Computed values

Calculations on LaYPd2As2 (#164) with r²SCAN yield a Vzz(La) of 0.10 ×10²¹ V/m², a ηQ(La) of 0.00, an unsigned quadrupole coupling constant (QCC) of La of 0.477 MHz, a highest-frequency La NQR line of 0.102 MHz, a Vzz(Y) of 0.39 ×10²¹ V/m² and a ηQ(Y) of 0.00. With r²SCAN, we obtain for Ca2RhPd (#123) a Vzz(Pd) of -2.94 ×10²¹ V/m², a ηQ(Pd) of 0.00, an unsigned quadrupole coupling constant (QCC) of Pd of 46.9 MHz and a highest-frequency Pd NQR line of 14.1 MHz. Calculations on FeRh4Zn2In (#123) with r²SCAN yield a Vzz(Fe) of -0.90 ×10²¹ V/m², a ηQ(Fe) of 0.00, a Vzz(Rh) of 0.69 ×10²¹ V/m², a ηQ(Rh) of 0.93 and a Vzz(In) of 0.04 ×10²¹ V/m². With r²SCAN, we obtain for SrMgAg4Sn2 (#166) a Vzz(Sr) of -0.13 ×10²¹ V/m², a ηQ(Sr) of 0.00, an unsigned quadrupole coupling constant (QCC) of Sr of 0.928 MHz, a highest-frequency Sr NQR line of 0.155 MHz, a Vzz(Mg) of 0.13 ×10²¹ V/m² and a ηQ(Mg) of 0.00.